orthorhombic ZrVMo (Imma, no. 74) by r²SCAN, harmonic, at constant volume => harmonic vibrational heat capacity at 298 K calculated with r2SCAN 69.9 J/(mol K)
orthorhombic CoB (Pnma, no. 62) by r²SCAN, harmonic, at constant volume => harmonic vibrational heat capacity at 298 K calculated with r2SCAN 35.4 J/(mol K) [experiment: heat capacity = 34.6 J/(mol K) (B27, 298 K)]
orthorhombic Cs₂Ag₂ZrTe₄ (C222, no. 21) by r²SCAN+rVV10, harmonic, at constant volume => harmonic vibrational heat capacity at 298 K calculated with r2SCAN 219.6 J/(mol K)
rhombohedral TlPm₂I₂ (R3̄m, no. 166) by r²SCAN+rVV10, harmonic, at constant volume => harmonic vibrational heat capacity at 298 K calculated with r2SCAN 122.5 J/(mol K)